DFT results

With r2SCAN+rVV10, we obtain for PbGe3Br8 (R-3m) an average Pb Bader charge of 1.17 e, an average Ge Bader charge of 1.00 e and an average Br Bader charge of -0.52 e.
With r2SCAN+rVV10, we obtain for Cs4HTeI (I4mm) a hole effective mass in the ab plane of 1.8 m_e.